r²SCAN+rVV10, harmonic gives Ba4MnRh4Cu (P2/m, monoclinic) a max. imag. phonon freq. (r2SCAN, listed as negative, 0 if none) of 0 cm⁻¹, a highest phonon frequency calculated with r2SCAN of 236 cm⁻¹, a ⟨ω_ph⟩ (r2SCAN) of 106 cm⁻¹, an upper-to-lower edge frequency ratio of the lowest phonon band gap (r2SCAN, 1 if no gap) of 1.13, a DFT-r2SCAN zero point energy of 19.8 meV per atom and a DFT (r2SCAN) vibrational entropy at T = 298 K of 461 J/(mol K).